crystal	space group	method	remark	Pugh ratio (K/G)	longitudinal sound velocity [km/s]	shear sound velocity [km/s]	average speed of sound [km/s]	Debye temperature T<sub>D</sub> [K]	minimum lattice thermal conductivity [W/m-K]
orthorhombic TbAl<sub>4</sub>	Imma	r2SCAN	metallic, and in good metals electrons carry most of the heat	1.39	5.86	3.55	3.93	439	1.0